Computed values

[HSE06] Ni₅Tl [#65] (remark: doubtful: the cell isn't fully relaxed): volume of the unit cell = 160.7 Å³, number of formula units Z = 2